DFT results

Q: What does HSE06 give for AlZr3 in Pmm2 (remark: doubtful: it includes the strain energy of another functional's geometry)?
A: The heat of formation is -0.18 eV/atom.

Q: What does r2SCAN+rVV10 give for AcBi₂Rb₃Se₆ in C2/m, monoclinic?
A: The me* at 3° from a is 0.50 mₑ, the me* along b is 0.56 mₑ and the effective electron mass at 3° to the ab-plane normal is 3.4 mₑ.

Task: estimate the r²SCAN result for vanadium aluminium carbide MAX phase (spin-orbit: if heavy).
Answer: line resistivity at 8 nm linewidth and 300 K (square cross-section, r2SCAN with any spin-orbit coupling correction) 22.0 micro-ohm cm

Task: estimate the Boltzmann equation in PET-MAD, on a structure that the potential relaxed and DFT didn't result for GeSnTe₂ in R3m, rhombohedral (temperature: 300).
Answer: average κL at 300 K (MLIP, BTE) 1.45 W m-1 K-1, largest eigenvalue of the κl tensor at 300 K (MLIP + BTE) 1.65 W m-1 K-1, lattice thermal conductivity along the least conductive direction at 300 K (BTE, machine-learned potential) 1.03 W m-1 K-1, κph anisotropy ratio (max/min, 300 K, MLFF + BTE) 1.60, directionally averaged lattice thermal conductivity κL of the isotopically pure crystal at 300 K from the phonon BTE with an ML potential 1.46 W m-1 K-1 and mean frequency-normalised phonon linewidth at 300 K from MLIP-based Boltzmann transport 2.50 %